Simulation summary

With DFT-r2SCAN, we obtain for rhombohedral Au₄Sc₃Y in R-3m an ε″ (interband, 0.5 eV) of 109, an ε″ (interband, 0.75 eV) of 41, an ε″ (interband, 1 eV) of 17, an ε″ (interband, 1.25 eV) of 9.5, an ε″ (interband, 1.5 eV) of 8.2 and an ε″ (interband, 2 eV) of 6.7.
Calculations on hexagonal Zr₃C₂Bi in P6₃/mmc with DFT-r2SCAN yield an ε″ (interband, 0.5 eV) of 60, an ε″ (interband, 0.75 eV) of 36, an ε″ (interband, 1 eV) of 25, an ε″ (interband, 1.25 eV) of 24, an ε″ (interband, 1.5 eV) of 24 and an ε″ (interband, 2 eV) of 14.
With r2SCAN+rVV10, we obtain for In7Bi3 in Cmmm an ε″ (interband, 3 eV) of 10 and an ε″ (interband, 5 eV) of 2.2.
With DFT-r2SCAN, we obtain for monoclinic Sn₂Ir₃Ge₂ in C2/m an ε″ (interband, 3 eV) of 13 and an ε″ (interband, 5 eV) of 11.
Calculations on BaLaB12 in P4/mmm with DFT-r2SCAN yield an ε″ (interband, 0.5 eV) of 14, an ε″ (interband, 0.75 eV) of 4.4, an ε″ (interband, 1 eV) of 1.3, an ε″ (interband, 1.25 eV) of 0.55, an ε″ (interband, 1.5 eV) of 0.32 and an ε″ (interband, 2 eV) of 0.71.
With DFT-r2SCAN, we obtain for orthorhombic AgPtLa₂Ge₄ in Amm2 an ε″ (interband, 3 eV) of 14 and an ε″ (interband, 5 eV) of 7.9.
Calculations on rhombohedral AlGaCu₆Sr₂ in R-3m with DFT-r2SCAN yield an ε″ (interband, 0.5 eV) of 99, an ε″ (interband, 0.75 eV) of 58, an ε″ (interband, 1 eV) of 37, an ε″ (interband, 1.25 eV) of 29, an ε″ (interband, 1.5 eV) of 25 and an ε″ (interband, 2 eV) of 12.
With DFT-r2SCAN, we obtain for tetragonal Ni₂PrSb₂ in I4/mmm an ε″ (interband, 3 eV) of 11 and an ε″ (interband, 5 eV) of 11.
With DFT-r2SCAN, we obtain for tetragonal Al₄GaAu₃La₂ in P-4m2 an ε″ (interband, 3 eV) of 12 and an ε″ (interband, 5 eV) of 7.9.
Calculations on tetragonal Zn₂Ir₂Cr in I4/mmm with DFT-r2SCAN yield an ε″ (interband, 0.5 eV) of 26, an ε″ (interband, 0.75 eV) of 16, an ε″ (interband, 1 eV) of 21, an ε″ (interband, 1.25 eV) of 27, an ε″ (interband, 1.5 eV) of 27 and an ε″ (interband, 2 eV) of 40.
With DFT-r2SCAN, we obtain for rhombohedral Zn₇Mg₆ in R-3m an ε″ (interband, 0.5 eV) of 147, an ε″ (interband, 0.75 eV) of 96, an ε″ (interband, 1 eV) of 80, an ε″ (interband, 1.25 eV) of 64, an ε″ (interband, 1.5 eV) of 49 and an ε″ (interband, 2 eV) of 24.
With DFT-r2SCAN, we obtain for monoclinic Pt₃BaGe₂ in C2/m an ε″ (interband, 3 eV) of 9.8 and an ε″ (interband, 5 eV) of 6.5.
With DFT-r2SCAN, we obtain for Ni3InN in Pm-3m an ε″ (interband, 3 eV) of 12 and an ε″ (interband, 5 eV) of 8.5.
Calculations on hexagonal NiCoLa in P-6m2 with DFT-r2SCAN yield an ε″ (interband, 0.5 eV) of 51, an ε″ (interband, 0.75 eV) of 56, an ε″ (interband, 1 eV) of 47, an ε″ (interband, 1.25 eV) of 40, an ε″ (interband, 1.5 eV) of 33 and an ε″ (interband, 2 eV) of 28.
Calculations on tetragonal Zn₂HfGe in P4/mmm with DFT-r2SCAN yield an ε″ (interband, 0.5 eV) of 19, an ε″ (interband, 0.75 eV) of 15, an ε″ (interband, 1 eV) of 14, an ε″ (interband, 1.25 eV) of 13, an ε″ (interband, 1.5 eV) of 14 and an ε″ (interband, 2 eV) of 20.
With DFT-r2SCAN, we obtain for tetragonal InRhTi₂ in P4/mmm an ε″ (interband, 0.5 eV) of 40, an ε″ (interband, 0.75 eV) of 29, an ε″ (interband, 1 eV) of 37, an ε″ (interband, 1.25 eV) of 35, an ε″ (interband, 1.5 eV) of 31 and an ε″ (interband, 2 eV) of 24.